Simulation summary

r²SCAN+rVV10 gives YAg2LiBr6 in R-3, #148 an average electron effective mass of 0.42 m0.
r²SCAN+rVV10 gives amorphous (SnO2)0.522(GeO2)0.217(In2O3)0.087(ZnO)0.174 (remark: a learned potential made the glass) a 300 K min. thermal conductivity (Cahill-Pohl) of 0.98 W/(m K), a high-temperature minimum thermal conductivity (Cahill model) of 1.1 W/(m K), a longitudinal acoustic (LA) sound velocity vLA of 5.29 km/s and a transverse acoustic velocity of 2.73 km/s.
DFT (r2SCAN) predicts that AlPt3Ca2 in R-3m, #166 has a ΔHf of -1.11 eV/atom.
r²SCAN-L predicts that Ge3Sn in Fm-3m, #225 has a cell volume per atom of 21.2 Å3/atom.
DFT (r2SCAN) gives Ti2CoRh in P4/mmm an average Ti Bader charge of 1.38 e, an average Co Bader charge of -1.00 e and an average Rh Bader charge of -1.76 e.
r²SCAN+rVV10 gives Ba3AlSb3 in Cmce a ΔHf of -1.14 eV/atom.
DFT (r2SCAN) predicts that Pd2AgSe in Cmcm has a Pd 4d PDOS at EF (states/eV/Pd atom) of 0.49, an Ag 4d PDOS at EF (states/eV/Ag atom) of 0.097 and a Se 4p PDOS at EF (states/eV/Se atom) of 0.74.
DFT (r2SCAN) predicts that Y2SrSi6 in P6/mmm, #191 has a ΔHf of -0.46 eV/atom.
r²SCAN with HSE06 band edges predicts that the La_Sr defect in α-NaFeO2-type HfSrN2 (growth conditions giving the lowest defect formation energy) (remark: Its formation energy is below zero at every Fermi level, so either the crystal takes up this defect in bulk, or a competing phase that would limit it isn't listed) has a defect formation energy at the valence band maximum (q = +1) of -1.45 eV and a defect formation energy at the valence band maximum (q = 0) of -0.26 eV.
DFT (r2SCAN) gives Pd9VZr2 in P4/mmm, #123 a maximum sphere-projected spin moment of 1.88 μB.
r²SCAN+SOC predicts that the Al_Zn defect (next to 10 Zn) in Zn11HfMg in P-1, #2 (1 out of 22) has a N(E) within ~0.4 eV of EF of 0.216 states/eV per atom.
r²SCAN+rVV10 gives Gd2SbI2 in P-3m1 a CIE L* of 61, a CIELAB a* (+ red, − green) of 4, a b* of 19 and a CIE 1976 a,b chroma of 20.